First-principles data

Within r²SCAN shifted to the HSE06 gap, rhombohedral NiFeTi<sub>2</sub>Sb<sub>2</sub> in R3m is found to have a calculated onset above band gap of 0.19 eV, an onset of direct absorption at 10 per μm of 1.88 eV, a direct absorption at 589 nm of 37 per μm and an efficiency of an ideal solar cell 0.5 μm thick by direct absorption of 25.0 %.
triclinic Cr<sub>2</sub>Ti<sub>3</sub>SnP<sub>6</sub>O<sub>24</sub> in P1 was studied in r²SCAN+U shifted to the HSE06 gap, where its calculated onset above band gap equals 0.03 eV, its onset of direct absorption at 10 per μm equals 1.59 eV, its direct absorption at 589 nm equals 0.29 per μm and its efficiency of an ideal solar cell 0.5 μm thick by direct absorption equals 13.9 %.
orthorhombic AgK<sub>3</sub>Ge<sub>4</sub> in Pmmn was studied in r²SCAN shifted to the HSE06 gap, where its calculated onset above band gap equals 0.55 eV, its onset of direct absorption at 10 per μm equals 1.95 eV and its efficiency of an ideal solar cell 0.5 μm thick by direct absorption equals 16.8 %.
monoclinic OsTlNaCl<sub>6</sub> in C2 was studied in r²SCAN+rVV10 shifted to the HSE06 gap, where its calculated onset above band gap equals 0.13 eV, its onset of direct absorption at 10 per μm equals 2.63 eV, its direct absorption at 589 nm equals 3.7 per μm and its efficiency of an ideal solar cell 0.5 μm thick by direct absorption equals 20.1 %.
monoclinic Fr<sub>5</sub>O<sub>6</sub>At in C2/m was studied in r²SCAN+rVV10 shifted to the HSE06 gap, where its calculated onset above band gap equals 0.58 eV, its onset of direct absorption at 10 per μm equals 3.41 eV, its direct absorption at 589 nm equals 0.00 per μm and its efficiency of an ideal solar cell 0.5 μm thick by direct absorption equals 6.3 %.
Within r²SCAN+U shifted to the HSE06 gap, monoclinic V<sub>6</sub>O<sub>11</sub>F in Pm is found to have a calculated onset above band gap of 0.26 eV, an onset of direct absorption at 10 per μm of 1.43 eV, a direct absorption at 589 nm of 32 per μm and an efficiency of an ideal solar cell 0.5 μm thick by direct absorption of 25.2 %.
IrBi2S4Br in C2/m was studied in r²SCAN+rVV10 shifted to the HSE06 gap, where its calculated onset above band gap equals 0.79 eV, its onset of direct absorption at 10 per μm equals 2.48 eV, its direct absorption at 589 nm equals 0.00 per μm and its efficiency of an ideal solar cell 0.5 μm thick by direct absorption equals 10.2 %.
monoclinic NpLa<sub>2</sub>O<sub>6</sub> in C2/m was studied in r²SCAN shifted to the HSE06 gap, where its calculated onset above band gap equals 0.30 eV, its direct absorption at 589 nm equals 0.00 per μm and its efficiency of an ideal solar cell 0.5 μm thick by direct absorption equals 11.7 %.
HgIn5Br6 in C2/m was studied in r²SCAN+rVV10 shifted to the HSE06 gap, where its calculated onset above band gap equals 0.07 eV, its onset of direct absorption at 10 per μm equals 0.67 eV, its direct absorption at 589 nm equals 4.1 per μm and its efficiency of an ideal solar cell 0.5 μm thick by direct absorption equals 15.2 %.
AgBi2F8 in C2/m was studied in r²SCAN shifted to the HSE06 gap, where its calculated onset above band gap equals 0.16 eV, its onset of direct absorption at 10 per μm equals 2.00 eV, its direct absorption at 589 nm equals 18 per μm and its efficiency of an ideal solar cell 0.5 μm thick by direct absorption equals 21.9 %.
Within r²SCAN shifted to the HSE06 gap, monoclinic Pd<sub>2</sub>MgF<sub>8</sub> in C2/m is found to have a calculated onset above band gap of 0.08 eV, an onset of direct absorption at 10 per μm of 3.28 eV, a direct absorption at 589 nm of 0.00 per μm and an efficiency of an ideal solar cell 0.5 μm thick by direct absorption of 2.7 %.
orthorhombic RhPtAgO<sub>4</sub> in Imma was studied in r²SCAN shifted to the HSE06 gap, where its calculated onset above band gap equals 0.17 eV, its onset of direct absorption at 10 per μm equals 2.52 eV, its direct absorption at 589 nm equals 0.00 per μm and its efficiency of an ideal solar cell 0.5 μm thick by direct absorption equals 13.4 %.
Within r²SCAN+rVV10 shifted to the HSE06 gap, trigonal PdZnCl<sub>6</sub> in P-31c is found to have a calculated onset above band gap of 0.07 eV, an onset of direct absorption at 10 per μm of 2.89 eV, a direct absorption at 589 nm of 0.00 per μm and an efficiency of an ideal solar cell 0.5 μm thick by direct absorption of 8.1 %.
Within r²SCAN+U shifted to the HSE06 gap, triclinic NbV<sub>3</sub>P<sub>6</sub>O<sub>24</sub> in P1 is found to have a calculated onset above band gap of 0.00 eV, an onset of direct absorption at 10 per μm of 2.13 eV and an efficiency of an ideal solar cell 0.5 μm thick by direct absorption of 16.4 %.
Within r²SCAN+U shifted to the HSE06 gap, monoclinic V<sub>2</sub>NpO<sub>6</sub> in C2/m is found to have a calculated onset above band gap of 0.15 eV, an onset of direct absorption at 10 per μm of 2.65 eV, a direct absorption at 589 nm of 0.00 per μm and an efficiency of an ideal solar cell 0.5 μm thick by direct absorption of 11.3 %.
monoclinic AuAgCs<sub>4</sub>Sb<sub>2</sub> in C2/m was studied in r²SCAN+rVV10 shifted to the HSE06 gap, where its calculated onset above band gap equals 0.20 eV, its onset of direct absorption at 10 per μm equals 2.13 eV, its direct absorption at 589 nm equals 6.0 per μm and its efficiency of an ideal solar cell 0.5 μm thick by direct absorption equals 22.9 %.